| Crystal | Symmetry | Functional | Shortest P–neighbor distance in the first coordination shell [Å] | Longest P–X distance (X = first-shell neighbor) [Å] |
|---|---|---|---|---|
| indium gallium aluminum phosphide In₃GaAlP₅ | #8 | r2SCAN | 2.360 | 2.570 |